Simulation summary

r²SCAN predicts that SrCo4Ge6 [I-42m] has a modulus of rigidity of 63.9 GPa, a modulus of elasticity in tension of 164 GPa, a Poisson's ratio σ of 0.29, a density ρ of 7.41 g cm⁻³, a B of 128 GPa and a universal anisotropic index of 2.6.
r²SCAN gives monoclinic RuYCa2O6 [Pc, no. 7] a modulus of rigidity of 66.0 GPa, a modulus of elasticity in tension of 172 GPa, a Poisson's ratio σ of 0.30, a density ρ of 4.82 g cm⁻³, a B of 143 GPa and a universal anisotropic index of 0.36.
r²SCAN gives tetragonal Al2Zn2Sm [I4/mmm, no. 139] a modulus of rigidity of 57.0 GPa, a modulus of elasticity in tension of 141 GPa, a Poisson's ratio σ of 0.23, a density ρ of 5.99 g cm⁻³, a B of 87.9 GPa and a universal anisotropic index of 0.39.
r²SCAN gives cubic OsRuHf2 [Fm-3m, no. 225] a modulus of rigidity of 119 GPa and a modulus of elasticity in tension of 302 GPa.
r²SCAN gives orthorhombic BaSiN2 [Cmce, no. 64] a modulus of rigidity of 40.6 GPa, a modulus of elasticity in tension of 108 GPa, a Poisson's ratio σ of 0.33, a density ρ of 5.27 g cm⁻³, a B of 99.2 GPa and a universal anisotropic index of 2.1.
r²SCAN gives tetragonal Ga4InAu3Sr2 [P-4m2, no. 115] a modulus of rigidity of 28.3 GPa, a modulus of elasticity in tension of 75.0 GPa, a Poisson's ratio σ of 0.33, a density ρ of 8.80 g cm⁻³, a B of 71.5 GPa and a universal anisotropic index of 0.42.
r2SCAN+rVV10 predicts that tetragonal ordered BeTe0.5Se0.5 [I-42d, no. 122] has a modulus of rigidity of 49 GPa and a modulus of elasticity in tension of 120 GPa.
r2SCAN+U gives Sr2CeMnO6 [P21/c] a modulus of rigidity of 65 GPa and a modulus of elasticity in tension of 170 GPa.
r²SCAN gives tetragonal TiNdLiO4 [P4/nmm, no. 129] a modulus of rigidity of 63 GPa and a modulus of elasticity in tension of 163 GPa.
r²SCAN gives monoclinic TiMn2Te4 [C2/m, no. 12] a modulus of rigidity of 24.8 GPa, a modulus of elasticity in tension of 63.8 GPa, a Poisson's ratio σ of 0.29, a density ρ of 6.08 g cm⁻³, a B of 50.1 GPa and a universal anisotropic index of 0.14.
r²SCAN gives rhombohedral YIrB2O6 [R-3, no. 148] a modulus of rigidity of 63 GPa and a modulus of elasticity in tension of 169 GPa.
GGA-PBEsol predicts that marcasite-type iron diselenide has a modulus of rigidity of 103 GPa and a modulus of elasticity in tension of 249 GPa.